DFT results

When Zr6WPt [I4/mmm] is calculated with DFT-PBEsol, the cell volume is 319.7 Å³ and the number of atoms in the cell is 16. When VNiAs [No. 62] is calculated with DFT-r2SCAN, the cell volume is 158.8 Å³ and the number of formula units Z is 4.